Simulation summary

We ran r²SCAN+rVV10 on C$_{8}$H$_{16}$N$_{4}$O$_{2}$ (space group P2$_{1}$/c) and found that its N 2p PDOS per atom integrated over occupied states is 3.5 and its occupied N 2p band center relative to the valence band maximum is -4.58 eV. When Tl$_{2}$ZnGeCl$_{6}$ (space group R$\bar{3}$) is calculated with r²SCAN+rVV10, the principal component of the electric field gradient at the germanium site is 0.40 ×10²¹ V/m², the η of the EFG at Ge is 0.00, the Ge NQCC (absolute value) is 1.87 MHz, the position of the highest-frequency peak in the germanium NQR spectrum is 0.312 MHz, the principal component of the electric field gradient at the chlorine site is 11.8 ×10²¹ V/m² and the η of the EFG at Cl is 0.03. When HfNb$_{2}$Be$_{9}$ (space group R$\bar{3}$m) is calculated with DFT-r2SCAN, the computed band-gap energy is 0.00 eV. When BaLa$_{2}$BeO$_{5}$ (space group P2$_{1}$/c) is calculated with DFT-r2SCAN, the m$_{h}$* along b is 1.5 m0, the effective mass of holes at 7° to the ab-plane normal is 2.9 m0 and the hole mass 7° off the a-axis is 4.5 m0. We ran r²SCAN+rVV10 on C$_{4}$H$_{8}$Br$_{4}$STe (space group P$\bar{1}$) and found that its elastic stiffness C11 is 23.0 GPa, its elastic stiffness C12 is 6.5 GPa, its elastic stiffness C13 is 5.4 GPa, its elastic stiffness C22 is 18.9 GPa, its elastic stiffness C23 is 7.2 GPa and its elastic stiffness C33 is 21.2 GPa. When Sr$_{4}$Mg$_{3}$Ag (space group P4/mmm) is calculated with DFT-r2SCAN, the λ$_{dip}$ (reflectance) is 670 nm and the reflectivity at the dip is 43 %. When SrZnTeO$_{5}$ (space group C2/c) is calculated with DFT-r2SCAN, the computed smallest valence-to-conduction band separation at the same k-point is 2.50 eV and the computed band gap with SOC is 2.50 eV. We ran DFT-r2SCAN on the (110) surface plane of Ca$_{3}$MgIn (space group Cmcm) (terminated by Ca over In, Ca and Mg) and found that its directionally averaged tensile surface stress is 0.5 N/m. We ran DFT-r2SCAN on RbBa(BF$_{4}$)F$_{2}$ (space group P1) and found that its CBM effective mass is 0.62 m0. When Ni$_{2}$FeS$_{3}$ (space group Pmmn) (gap: HSE06, wavelength: 193, period: 100, width: 30, height: 150) is calculated with r²SCAN, with independent particles, the n (film, λ = 193 nm) is 1.92 and the film extinction coefficient at 193 nm is 1.50. We ran DFT-r2SCAN on a neutral C vacancy in V4GaC3 (space group P63/mmc) (C-rich) and found that its energy of formation is 0.33 eV. We ran DFT-r2SCAN on In2Ta2NbSe6 (space group R32) and found that its σ$_{abs}$/V for a small spherical nanoparticle in water at λ = 400–700 nm is 8.6 μm²/μm³ and its σ$_{abs}$/V for a small spherical nanoparticle in water at λ = 700–1350 nm is 3.2 μm²/μm³.